DFT results

At the r2SCAN+rVV10 level, Ac₂I₂Si (#166) (at 600 K) shows a median speed (heat carriers along the worst direction) of 0.69 km/s and a median lifetime (heat carriers along the worst direction) of 24 ps.
At the r2SCAN+rVV10 level, CdCl2-type CdBr2 (R-3m) (at 300 K) shows a median speed (heat carriers along the worst direction) of 1.1 km/s and a median lifetime (heat carriers along the worst direction) of 38 ps.
According to r2SCAN+rVV10, In₃Se₃Te (#148) (at 300 K) has a median speed (heat carriers along the worst direction) of 1.3 km/s and a median lifetime (heat carriers along the worst direction) of 51 ps.
According to DFT (r2SCAN), 413 MAX phase AlN₃Ti₄ (at 300 K) has a median speed (heat carriers along the worst direction) of 3.3 km/s and a median lifetime (heat carriers along the worst direction) of 17 ps.
At the DFT (r2SCAN) level, palladium(II) disulfate (#14) (at 300 K) shows a median speed (heat carriers) of 2.3 km/s.
At the DFT (r2SCAN) level, calcium metavanadate (#12) (at 300 K) shows a median speed (heat carriers along the worst direction) of 2.0 km/s and a median lifetime (heat carriers along the worst direction) of 2.2 ps.